First-principles data

crystal	symmetry	case	method	remark	result
orthorhombic Sr3In2P4	Pnnm	La-on-Sr substitution (LaSr), 2a position with (x, y, z) = (0, 0, 0)	r2SCAN+rVV10 with HSE06 band edges	-	charge-state transition level (+/0) referenced to the VBM 1.32 eV; charge-state transition level (+/0) under the CBM 0.01 eV
triclinic C11H13N5O6	P-1	-	r2SCAN+rVV10	-	m_h* at 8° from [110] 44 m₀
hexagonal GdHg2	P6/mmm	-	r2SCAN meta-GGA	-	incompressibility 68 GPa
triclinic Rb4In2S5	P-1	-	r2SCAN+rVV10	without LO-TO splitting	ω_max(Γ) 356 cm⁻¹
monoclinic Cr3Se3S	Cm	-	HSE06 hybrid DFT	-	theoretical band gap in one spin channel 2.27 eV
LaCoGeN	P4/nmm	-	r2SCAN meta-GGA	-	volume 15.9 Å^3/atom
orthorhombic Ca2MgPt2	Immm	-	r2SCAN meta-GGA	-	Drude plasma frequency in the a direction 5.3 eV; plasma energy ħω_p in the b direction 5.5 eV; c-axis plasma frequency 4.2 eV
F-43m CdTe(110) with a Fm-3m CaO(100) overlayer, coincidence cell 2	-	-	r2SCAN+rVV10	-	work of separation per unit area 0.317 J/m^2; shortest interatomic distance across the interface 2.23 angstrom; interface dipole (ID) -1.15 eV